Computed values

HfTi4Sn (P6/mmm)
functional: r²SCAN
Neel temperature: 432 K
mean field temperature: 550 K
Curie Weiss temperature: -395 K
magnon bandwidth: 424 meV
fastest magnon speed: 90 km/s

Sr(NO3)2 (Pa-3), valence-band holes
functional: r²SCAN with spin–orbit coupling
remark: The holes are so heavy that they may hop rather than move in bands, which the calculation assumes
Seebeck coefficient at 600 K (doping 1e+18 per cm³): 845 μV/K
Seebeck coefficient at 600 K (doping 1e+19 per cm³): 647 μV/K
Seebeck coefficient at 600 K (doping 1e+20 per cm³): 448 μV/K
Seebeck coefficient at 600 K (doping 1e+21 per cm³): 249 μV/K

C10H8N2O3S (P-1)
functional: r²SCAN+rVV10 shifted to the HSE06 gap
refractive index at long wavelengths: 1.86
electronic permittivity: 3.45
refractive index at 589 nm: 1.93
birefringence at long wavelengths: 0.526
birefringence at 589 nm: 0.637
Abbe number: 15

Sr3CuPtO6 (C2/c), T/K = 300
functional: r²SCAN
lattice thermal conductivity within one 100 nm grain (a): 3.9 W/(m K)
lattice thermal conductivity within one 100 nm grain (b): 2.7 W/(m K)
lattice thermal conductivity within one 100 nm grain (c): 4.3 W/(m K)

K8Au2OSe (Cmmm)
functional: r²SCAN
plasma frequency: 1.33 eV
rms Fermi velocity: 3.07 ×10⁵ m/s
resistivity times mean free path: 95.5 ×10⁻¹⁶ Ω m²
lowest plasma frequency: 0.99 eV
highest plasma frequency: 1.66 eV
resistivity times mean free path along best axis: 55.9 ×10⁻¹⁶ Ω m²

LuCuAl (P31m), neutral Al-on-Cu antisite (6-fold site), 27-atom cell, from the pure elements
functional: PET-OMat-S (machine-learned potential)
formation energy: 0.56 eV

I-42m Cu2CdGeTe4(001) on F-43m HfPdSn(100)
functional: r²SCAN+rVV10
work of separation: 2.09 J/m²
shortest distance across: 2.66 Å
interface dipole: 0.39 eV

Cu3TaTe2Se2 (Cmm2), CB electrons
functional: r²SCAN with spin–orbit coupling
remark: The undoped crystal's own electrons and holes change the coefficient by 10 μV/K or more up to 10¹⁸ per cm³ at 900 K, and the second set's often at heavier doping and lower temperature too. Those values hang on the gap, and on giving electrons and holes the same relaxation time. r2SCAN usually makes a gap too narrow. HSE06 gives these bands a gap of 1.73 eV
Seebeck coefficient at 900 K (doping 1e+18 per cm³): -722 μV/K
Seebeck coefficient at 900 K (doping 1e+19 per cm³): -536 μV/K
Seebeck coefficient at 900 K (doping 1e+20 per cm³): -339 μV/K
Seebeck coefficient at 900 K (doping 1e+21 per cm³): -147 μV/K

RbGdO2 (R-3m)
functional: r²SCAN+rVV10
largest atomic moment: 6.86 μB
magnetisation: 0.00 T
lead of parallel spins over the best other order: -4 meV per magnetic atom

amorphous N-Si (42.9 at.% Si, balance N), As(N) center
functional: HSE
remark: this method failed its lab check in oxides; a learned potential made the glass
standard deviation over sites of the transition level above valence band (+1/0): 0.41 eV

Fm-3m GeTe(110) on F-43m BAs(110)
functional: r²SCAN+rVV10
work of separation: 1.23 J/m²
shortest distance across: 2.14 Å
interface dipole: -0.69 eV

VCoNiRh (Pmmm)
functional: r²SCAN
mean Bader charge (V): 1.18 e
mean Bader charge (Co): -0.09 e
mean Bader charge (Ni): -0.31 e
mean Bader charge (Rh): -0.78 e

Cs2Cu2ZrSe4 (C222)
functional: r²SCAN+rVV10
field gradient Vzz (Cs): -5.13 ×10²¹ V/m²
field gradient's asymmetry (Cs): 0.01
quadrupole coupling size (Cs): 0.425 MHz
highest NQR line (Cs): 0.091 MHz
field gradient Vzz (Zr): 4.57 ×10²¹ V/m²
field gradient's asymmetry (Zr): 0.04

TlPbI3 (Cmcm)
functional: r²SCAN+rVV10
calculated least direct gap slope with log volume: 1.14 eV
hydrostatic bulk modulus: 21.7 GPa

B2NAs (P-4m2), uniaxial strain ε = +1.6% along [001]
functional: optPBE-vdW
volume: 9.9 Å³ per atom

HfFeB3 (Cmcm)
functional: r²SCAN
states at the Fermi level per eV per atom of its element (Hf 5d): 0.17
states at the Fermi level per eV per atom of its element (Fe 3d): 0.71
states at the Fermi level per eV per atom of its element (B 2p): 0.040